DFT results

triclinic AgBi3 (P-1) by r2SCAN+rVV10 → volume of the conventional unit cell (Z = 12) 1479 Å³
trigonal MgCdZnTe3 (P3m1) by PBE+D3 → unit cell volume 192.8 Å³, number of formula units Z 1